Simulation summary

At the r²SCAN+U level, Tl₂UI₄F₂ (space group C2/m) shows a magnetic moment of 2.00 μB/formula unit. According to r²SCAN, Pt₄Al₅Si₃ (space group P4̄3m) has a magnetic moment of 0.00 μB/formula unit. At the r²SCAN level, TlSbO₃ (space group P3̄1c) shows a magnetic moment of 0.00 μB/formula unit. According to HSE06, Ag2MnSnSe4 (space group I-42m) (remark: other calculations of this phase find no net moment) has a magnetic moment of 5.00 μB/formula unit. According to r²SCAN, Ag₃PtCl₂F₆ (space group C2/m) has a magnetic moment of 0.53 μB/formula unit. At the r²SCAN level, Ta₃₆Si₁₇C₁₈Sb (space group P6̄m2) shows a magnetic moment of 0.00 μB/formula unit. At the HSE06 level, In₂Al₂Sb₂O₇ (space group P3̄m1) shows a magnetic moment of 0.00 μB/formula unit. According to r²SCAN, Y₂CoIr₄Si₃ (space group P4̄m2) has a magnetic moment of 1.95 μB/formula unit.